Calculated properties

Calculations on B19 WIr in Pmma with r2SCAN yield a B_0 of 359 GPa. With r2SCAN+rVV10, we obtain for Fe2TiSi in Fm-3m, No. 225 a B_0 of 256 GPa. Calculations on VRuCu2 in P4/mmm, No. 123 with PBEsol yield a B_0 of 220 GPa. Calculations on CuBS2 in I-42d, No. 122 with r2SCAN yield a B_0 of 123 GPa. With r2SCAN, we obtain for La2IrPd in P21/m, No. 11 a B_0 of 80 GPa. Calculations on YCu12 in I4/mmm, No. 139 with r2SCAN yield a B_0 of 139 GPa. With r2SCAN+rVV10, we obtain for Ga4SnSb2Se in I-42m, No. 121 a B_0 of 53 GPa. With r2SCAN, we obtain for Sr2ZnF6 in P21/c a B_0 of 44 GPa.